Crystal	Symmetry	System	Theory	Result
orthorhombic NbLu2YO7	Cmcm	using the LaLu2NbO7 cell parameters	HSE06 hybrid DFT	computed minimum direct band gap 4.364 eV
alpha-CdUO4	-	biaxially strained by +4.5% in the (0001) plane	DD-RSH-CAM	computed minimum direct band gap 4.725 eV
monoclinic NaO2Cl	C2/c	-	DFT-LDA	computed minimum direct band gap 2.292 eV
cubic Al2MnV	F-43m	-3% axial strain in the [110] direction	HISS	computed minimum direct band gap 0.556 eV; strain-induced change in total energy -8.669 meV/atom; σ_uniaxial (tensile > 0) 1.692 GPa
trigonal PtZr2S6	P-3m1	+2% axial strain in the [1-100] direction	TASK	computed minimum direct band gap 1.795 eV
rhombohedral TaS2H	R3m	-	HSE06+D3(BJ)	computed minimum direct band gap 2.742 eV; orientationally averaged effective hole mass (harmonic average) 0.975 m₀
orthorhombic Au2Cs3Br	Immm	at 3 GPa	LAK	computed minimum direct band gap 2.275 eV
rhombohedral AlSc2Ga2N5	R3m	at 3 GPa	evGW0@r2SCAN	computed minimum direct band gap 2.755 eV
La2NSeF	C2/m	-	r2SCAN meta-GGA	computed minimum direct band gap 2.685 eV
triclinic Pt2SnZrSe8	P1	-	HSE06 hybrid DFT	computed minimum direct band gap 1.526 eV
trigonal Ca2BaBr6	P-31m	+2.4% axial strain in the [0001] direction	DD-RSH-CAM	computed minimum direct band gap 7.690 eV
trigonal RhKSe2(10-10)	P-3m1	6.6 Å thick film	evGW0@r2SCAN	computed minimum direct band gap 1.591 eV